Compound; Symmetry; Theory; Result
monoclinic InGa2Se2S; Cm; PET-OMAD-S+D3(BJ) (machine-learned potential); "unit-cell volume 564.1 Å³; number of formula units Z 4; volume per atom 23.51 Å³"
AlGa3N4; Pmm2; LDA; "unit cell volume 87.62 Å³; number of formula units Z 1"
orthorhombic Ga3As2Sb; Imm2; PET-OMat-S (machine-learned potential); "unit-cell volume 309.4 Å³; number of formula units Z 2; volume per atom 25.78 Å³"
orthorhombic ScTa2O6Br; Cmcm; r2SCAN+rVV10; "volume of the conventional unit cell 596.4 Å³; number of formula units Z 4; volume per atom 14.91 Å³"
monoclinic SnPtO4; P2/m; r²SCAN; cell volume V (Z = 1) 69.35 Å³
orthorhombic Nb3FeCo3B7; Cmcm; GGA-PBE; "unit cell volume 523.6 Å³; number of formula units Z 4; volume per atom 9.350 Å³"
monoclinic Na2Ga3H11; Pm; r²SCAN; "unit cell volume 221.6 Å³; number of formula units Z 1"
cubic Er4CrGa12; Im-3m; GGA-PBE; conventional cell volume (34 atoms) 633.4 Å³
beta-TaNO; P21/c; PET-OMat-S (machine-learned potential); conventional cell volume (Z = 4) 130.4 Å³
triclinic Cs4NiO5; P-1; r2SCAN+U; volume of the unit cell (Z = 2) 492.8 Å³
rhombohedral Ga3InO6; R3; revPBE; "cell volume V (hexagonal axes) 335.1 Å³; number of formula units Z 3"
cubic NaPb2O6I; Fm-3m; GGA-PBE; conventional cell volume (40 atoms) 569.3 Å³